Simulation summary

At the r²SCAN+rVV10 level, clinopyroxene NaScGe2O6 shows a net moment per formula unit of 0.00 μB.
According to r²SCAN, CsNa2FeAs2 (space group C2/m, monoclinic) has a net moment per formula unit of 0.00 μB.
At the HSEsol level, Cs2Au2CdBi2 (space group C2/m, monoclinic) shows a net moment per formula unit of 0.00 μB.
According to r²SCAN+rVV10, Ti3Nb9AlSb3 (space group R3, rhombohedral) has a net moment per formula unit of 0.00 μB.
At the r²SCAN+rVV10 level, K5CuO2S (space group P4/mmm, tetragonal) shows a net moment per formula unit of 0.00 μB.
According to r²SCAN, TiV4WSi2 (space group Pm) has a net moment per formula unit of 0.00 μB.
According to r²SCANh, RbInSe2 (space group I-42d, tetragonal) has a net moment per formula unit of 0.00 μB.
At the r²SCAN level, CuMn2Te4 (space group Fd-3m) shows a net moment per formula unit of 7.12 μB.
At the r²SCAN level, Ni3Cu (space group I4/mmm, tetragonal) shows a net moment per formula unit of 1.77 μB.
According to r²SCAN, CaMg4Pb2Ge (space group R-3m, rhombohedral) has a net moment per formula unit of 0.00 μB.
At the r²SCAN level, Sr2AgZn2P3 (space group P6_3mc, hexagonal) shows a net moment per formula unit of 0.00 μB.
At the r²SCAN level, AcCu2Al5 (space group Immm, orthorhombic) shows a net moment per formula unit of 0.00 μB.
According to PBEsol, LaYO2 (space group Pnma, orthorhombic) has a net moment per formula unit of 0.00 μB.
At the HSE06 level, perovskite KVF3 (remark: not the ground state) shows a net moment per formula unit of 3.0 μB.
At the r²SCAN+rVV10 level, Cd2Ge2Te3Se (space group R3m, rhombohedral) shows a net moment per formula unit of 0.00 μB.
According to r²SCAN, NiHf2N2 (space group I4/mmm, tetragonal) has a net moment per formula unit of 0.00 μB.
According to LDA, Tm4CdHgS8 (space group F-43m) (remark: another spin order may be lower) has a net moment per formula unit of 7.48 μB.
According to r²SCAN+rVV10, MgGe2B12 (space group C2/m) has a net moment per formula unit of 0.00 μB.
According to r²SCAN+rVV10, LiAlSiS4 (space group Pc) has a net moment per formula unit of 0.00 μB.
According to r²SCAN, Ca4SnAs4 (space group P-42_1c, tetragonal) has a net moment per formula unit of 0.00 μB.
According to MS2, Mn2CoCuSb2 (space group P-4m2, tetragonal) has a net moment per formula unit of 8.00 μB.
According to r²SCAN, PON (space group P3_2, trigonal) has a net moment per formula unit of 0.00 μB.
According to r²SCAN, LiTi2Ta2N5 (space group R-3m, rhombohedral) has a net moment per formula unit of 0.00 μB.
According to r²SCAN+rVV10, Al3Si4Sb3 (space group P1) has a net moment per formula unit of 0.00 μB.
At the r²SCAN+rVV10 level, Zn2(NH2)F3 (space group Cm) shows a net moment per formula unit of 0.00 μB.
At the r²SCAN level, Cu2TiGeS4 (space group Cm, monoclinic) shows a net moment per formula unit of 0.00 μB.
At the r²SCAN+U level, NiSn(SO4)2 (space group C2/m) shows a net moment per formula unit of 0.00 μB.
According to HSE06, ZrNbTi2V2Ru2 (space group P-4m2) has a net moment per formula unit of 0.00 μB.
According to r²SCAN+rVV10, DyHI2 (space group P63/mmc) (remark: 4f moments left out) has a net moment per formula unit of 0.00 μB.
According to r²SCAN, BiPa2SbO8 (space group I-4m2) has a net moment per formula unit of 0.00 μB.
According to r²SCAN+U, MgVSi2O6 (space group C2/c) has a net moment per formula unit of 0.00 μB.
At the PBE level, NiPd (space group P4mm, tetragonal) (remark: another spin order may be lower) shows a net moment per formula unit of 1.02 μB.